Within r2SCAN+rVV10, Pm-3m RuAl(110) on Fd-3m ZnGa2O4(110) is found to have a shortest film–substrate distance of 1.84 angstrom and an interfacial dipole energy of -0.0833 eV.

Within r2SCAN+rVV10, Fm-3m CdF2(111) on Fd-3m Si(111) is found to have a shortest film–substrate distance of 1.68 angstrom.

Within r2SCAN+rVV10, TaO2(100) on top of cubic GaN(110) is found to have a shortest film–substrate distance of 1.88 angstrom and an interfacial dipole energy of 1.04 eV.

Within r2SCAN+rVV10, ScAs(100) on top of NbAs(001) is found to have a shortest film–substrate distance of 2.52 angstrom.

Within r2SCAN+rVV10, Ta3AlC2(0001) on top of WS2(0001) is found to have a shortest film–substrate distance of 2.51 angstrom and an interfacial dipole energy of 0.40 eV.

V2AlC(0001) on top of PbS(100) was studied in r2SCAN+rVV10, where its shortest film–substrate distance equals 2.28 angstrom and its interfacial dipole energy equals 0.59 eV.

Within r2SCAN+rVV10, Pd3Sn(111) on top of Li2O(111) is found to have a shortest film–substrate distance of 2.70 angstrom and an interfacial dipole energy of 1.57 eV.

Pm-3n Mo3Si(100) on P41212 SiO2(001) was studied in r2SCAN+rVV10, where its shortest film–substrate distance equals 2.14 angstrom and its interfacial dipole energy equals -2.29 eV.

Pt2B(0001) on top of Cu3TaSe4(110) was studied in r2SCAN+rVV10, where its shortest film–substrate distance equals 2.51 angstrom and its interfacial dipole energy equals 1.21 eV.

tetragonal MoO2(100) on top of NbP(001) was studied in r2SCAN+rVV10, where its shortest film–substrate distance equals 2.03 angstrom.

Within r2SCAN+rVV10, Fm-3m ScAs(100) on Pnma Sb2Se3(100) is found to have a shortest film–substrate distance of 2.71 angstrom and an interfacial dipole energy of -0.0483 eV.

Al(100) on top of Cu2WS4(001) was studied in r2SCAN+rVV10, where its shortest film–substrate distance equals 2.55 angstrom and its interfacial dipole energy equals -0.25 eV.

Within r2SCAN+rVV10, YB12(110) on top of Nb2O5(100) is found to have a shortest film–substrate distance of 1.40 angstrom and an interfacial dipole energy of -1.60 eV.

Within r2SCAN+rVV10, SmRh(100) on top of Bi2MgO6(100), lattice match 2 is found to have a shortest film–substrate distance of 2.17 angstrom and an interfacial dipole energy of -0.971 eV.

Within r2SCAN+rVV10, LaPt2(100) on top of BaO(100) is found to have a shortest film–substrate distance of 2.17 angstrom and an interfacial dipole energy of 2.51 eV.

PtTe(0001) on top of NaCl(100) was studied in r2SCAN+rVV10, where its shortest film–substrate distance equals 3.44 angstrom and its interfacial dipole energy equals 0.13 eV.

V3B4(001) on top of AgIn5Se8(001) was studied in r2SCAN+rVV10, where its shortest film–substrate distance equals 2.33 angstrom and its interfacial dipole energy equals -1.12 eV.

Within r2SCAN+rVV10, Y3Al5O12(110) on top of InAs(110) is found to have a shortest film–substrate distance of 2.13 angstrom.

hexagonal NbN(10-10) on top of CaBr2(010) was studied in r2SCAN+rVV10, where its shortest film–substrate distance equals 2.82 angstrom and its interfacial dipole energy equals -1.06 eV.

Within r2SCAN+rVV10, I4/mmm VNi3(101) on R-3m KSmS2(10-14) is found to have a shortest film–substrate distance of 2.16 angstrom and an interfacial dipole energy of 1.47 eV.

NbAs(001) on top of Pt2Ge(10-11) was studied in r2SCAN+rVV10, where its shortest film–substrate distance equals 2.67 angstrom.

Within r2SCAN+rVV10, BiInO3(110) on top of Si(100) is found to have a shortest film–substrate distance of 1.61 angstrom and an interfacial dipole energy of -0.530 eV.

LaNi2(110) on top of AlAs(110) was studied in r2SCAN+rVV10, where its shortest film–substrate distance equals 2.30 angstrom and its interfacial dipole energy equals -1.99 eV.

Within r2SCAN+rVV10, Pt2Ge3(100) on top of NiF2(110) is found to have a shortest film–substrate distance of 2.10 angstrom and an interfacial dipole energy of -1.13 eV.

Cr2AlC(0001) on top of t-HfO2(101) was studied in r2SCAN+rVV10, where its shortest film–substrate distance equals 2.02 angstrom and its interfacial dipole energy equals 0.385 eV.